First-principles data

When B2 ZnAu (Pm$\bar{3}$m, cubic) is calculated with r2SCAN, the conventional cell volume is 31.22 Å³ and the number of atoms in the cell is 2.
We ran PET-MAD-S 1.6 (machine-learned potential) on RbCl$_{2}$F (Cm, monoclinic) and found that its conventional cell volume (8 atoms) is 249.9 Å³.
When GaV$_{12}$ (I4/m, tetragonal) is calculated with PBE, the conventional cell volume is 352.3 Å³ and the number of atoms in the cell is 26.
We ran PBE on TaSi2 (Fm-3m) and found that its conventional cell volume (12 atoms) is 222.8 Å³.
When LaBa$_{2}$SbO$_{6}$ (R$\bar{3}$, rhombohedral) is calculated with PET-OMat-S (machine-learned potential), the conventional cell volume (hexagonal axes, 30 atoms) is 498.0 Å³.
When La$_{3}$PSe$_{6}$ (Cmc2$_{1}$, orthorhombic) is calculated with r²SCAN+rVV10, the conventional cell volume is 1207 Å³ and the number of formula units Z is 4.
We ran r2SCAN on W$_{3}$Mg$_{2}$Si$_{4}$ (P2$_{1}$/c, monoclinic) and found that its conventional cell volume (Z = 2) is 276.3 Å³.
When Bi$_{2}$SOTe (I$\bar{4}$m2, tetragonal) is calculated with PBEsol, the conventional cell volume (10 atoms) is 233.0 Å³.
When Ti$_{4}$CdMg$_{3}$N$_{8}$ (P1, triclinic) is calculated with PET-OMat-S+D3(BJ) (machine-learned potential), the conventional cell volume is 202.8 Å³ and the number of formula units Z is 1.
We ran r2SCAN on AgZn2AlTe4 (I-42m) and found that its conventional cell volume (16 atoms) is 474.1 Å³.
When Fe$_{15}$WP$_{64}$ (P1, triclinic) is calculated with r2SCAN, the conventional cell volume (Z = 1) is 1140 Å³.
When Cu$_{2}$PuP$_{2}$ (P$\bar{3}$m1, trigonal) is calculated with r2SCAN, the conventional cell volume (Z = 1) is 84.80 Å³.